| compound | symmetry | theory | result |
|---|---|---|---|
| La3CrGeSi | Pnma | GGA-PBE | conventional cell volume (Z = 4) 644.4 Å³ |
| indium disilicate | Fd-3m | r²SCAN | conventional cell volume 838.6 Å³; number of formula units Z 8 |
| zirconium dioxide | Pca21 | PET-OMat-S (machine-learned potential) | conventional cell volume 139.2 Å³; number of formula units Z 4 |
| HfCr2CP | Cmcm | r²SCAN | conventional cell volume (Z = 4) 248.8 Å³; volume per atom 12.44 Å³ |